Computed values

When C2I4O2Pt2 (C2/c) is calculated with rVV10, the unit cell volume is 1131 Å³ and the number of formula units Z is 4.
We ran r2SCAN+rVV10 on rubidium arsenide (Rb3As) (P6_3/mmc) and found that its unit cell volume (Z = 2) is 333.8 Å³ and its volume per atom is 41.72 Å³.
When La5N4Sb (C2/m) is calculated with DFT (PBEsol), the unit cell volume is 438.9 Å³ and the number of formula units Z is 2.
We ran r2SCAN+rVV10 on BaMg2P2 (Pnma) and found that its unit cell volume is 482.0 Å³, its number of atoms in the cell is 20 and its volume per atom is 24.10 Å³.
We ran DFT (PBEsol) on MnFePtNi (Pmmm) (remark: not the ground state) and found that its unit cell volume is 48.23 Å³ and its number of atoms in the cell is 4.
When ZnSn2F6 (P21/c) is calculated with r2SCAN meta-GGA, the unit cell volume (18 atoms) is 328.5 Å³ and the volume per atom is 18.25 Å³.
When TiNbGaAl (Pmmm) is calculated with PET-OMat-S (machine-learned potential), the unit cell volume (4 atoms) is 65.03 Å³.
We ran r2SCAN+U on La4Co3WO12 (P2_1/c) and found that its unit cell volume (40 atoms) is 512.4 Å³.
We ran DFT (PBEsol) on Li3CeBi2 (C2/m) and found that its unit cell volume is 274.7 Å³ and its number of atoms in the cell is 12.
When Cd2HgC3N6 (C2/m) is calculated with HSE06 hybrid DFT, the unit cell volume is 328.4 Å³, the number of formula units Z is 2 and the volume per atom is 13.68 Å³.
We ran r2SCAN meta-GGA on Zr5CdPb3 (P6_3/mcm) and found that its unit cell volume (18 atoms) is 409.1 Å³ and its volume per atom is 22.73 Å³.
When LaNiGe (P6_3/mmc) is calculated with DFT (PBEsol), the unit cell volume is 123.0 Å³ and the number of atoms in the cell is 6.
We ran optB86b-vdW on silver tetrachloroaurate (AgAuCl4) (C2/c) and found that its unit cell volume (24 atoms) is 581.0 Å³.
When MoWF10 (P-1) is calculated with rVV10, the unit cell volume is 166.1 Å³ and the number of atoms in the cell is 12.
We ran r2SCAN meta-GGA on SmBi3O6 (R3) and found that its unit cell volume (hexagonal axes) is 486.9 Å³ and its number of atoms in the cell is 30.
We ran DFT (PBEsol) on LiAgPb2I6 (R3) and found that its unit cell volume (hexagonal axes) is 1082 Å³ and its number of atoms in the cell is 30.
We ran HSE06 hybrid DFT on Cd2Al3GaTe8 (C2) and found that its unit cell volume (28 atoms) is 922.5 Å³.
We ran r2SCAN meta-GGA on Nb4FeRu5 (C2/m) and found that its unit cell volume (20 atoms) is 304.2 Å³ and its volume per atom is 15.21 Å³.
We ran r2SCAN+SOC on LuRhF6 (R-3) and found that its unit cell volume (hexagonal axes, 24 atoms) is 342.4 Å³.
We ran r2SCAN meta-GGA on potassium fluoroborate (KBF4) (Pnma) and found that its unit cell volume is 397.7 Å³, its number of atoms in the cell is 24 and its volume per atom is 16.57 Å³.
We ran r2SCAN meta-GGA on Nb2PtAl (Fm-3m) and found that its unit cell volume (16 atoms) is 270.1 Å³.
When CsCa4AsO3 (P-6m2) is calculated with MACE-MPA-0 (machine-learned potential), the unit cell volume is 235.7 Å³ and the number of formula units Z is 1.
We ran DFT (PBEsol) on KScRu2O6 (Imm2) (remark: doubtful) and found that its unit cell volume is 222.3 Å³ and its number of formula units Z is 2.
When Lu2Ge2O5 (P-3m1) is calculated with r2SCAN meta-GGA, the unit cell volume (Z = 1) is 129.3 Å³.